Simulation summary

r2SCAN gives La2Mg3N4 in P-3m1 a density ρ of 4.83 g/cc, a decomposition energy (negative if stable) of 192 meV atom⁻¹ and an E_coh per atom of 4.57 eV atom⁻¹. PBEsol gives AgCu2Al in P-6m2 a density of states N(E) averaged over approximately E_F ± 0.2 eV of 0.354 states/eV per atom, a Fermi-surface average of v_F of 9.276 10⁵ m/s, a direction-averaged ω_p of 8.101 eV, an intraband plasma frequency ω_p (E ∥ ab) of 8.417 eV, a c-axis Drude plasma frequency of 7.430 eV and a (ρλ)_avg over directions of 8.132 10⁻¹⁶ Ω m².